Simulation summary

Within HSE06 + SOC, conduction electrons in monoclinic CdSbP in C2 is found to have a Seebeck coefficient S at T = 900 K and doping concentration 1e+18 cm⁻³ of -276 uV/K, a Seebeck coefficient S at T = 900 K and doping concentration 1e+19 cm⁻³ of -324 uV/K and a Seebeck coefficient S at T = 900 K and doping concentration 1e+20 cm⁻³ of -158 uV/K.